crystal & symmetry & theory & result \\
\hline
Cs2Ba3(P2O7)2 & P2_12_12_1, #19 & r²SCAN+D3 & cell volume 1607 Å³; number of formula units Z 4 \\
BaAuAl2Ge & I4mm, #107 & r2SCAN & conventional cell volume (10 atoms) 224.8 Å³ \\
Ti2Nb2Sb2N3 & P-3m1, #164 & r2SCAN & cell volume 135.5 Å³; number of atoms in the cell 9 \\
Ag5PdSn2 & Pmm2 & MACE-MPA-0 (machine-learned potential) & unit cell volume 151.1 Å³; number of formula units Z 1 \\
BaSb2 & Pa-3, #205 & PBE & unit-cell volume (12 atoms) 562.5 Å³ \\
Ba4Y2ScAlSe10 & Cm & PBEsol & unit-cell volume 1019 Å³; number of formula units Z 2 \\
CsK2Ni2F9 & P6_3/mmc, #194 & PBE+U & unit cell volume 468.4 Å³; number of formula units Z 2; volume per atom 16.73 Å³ \\
Ca2MgPd2 & C2/m, #12 & SOGGA & unit cell volume (10 atoms) 219.8 Å³ \\
BaSrHf2O6 & R3m, #160 & LDA & volume of the conventional unit cell (hexagonal axes) 412.6 Å³; number of formula units Z 3 \\
YLuSi2O7 & C2 & r2SCAN & unit-cell volume 281.0 Å³; number of atoms in the cell 22; volume per atom 12.77 Å³ \\
Pb2HfO6 & P2/c & r2SCAN & unit cell volume 475.6 Å³; number of formula units Z 4 \\
Ag3CuAl4 & Pmmm, #47 & PET-OMat-S (machine-learned potential) & volume of the unit cell (8 atoms) 128.3 Å³; volume per atom 16.04 Å³ \\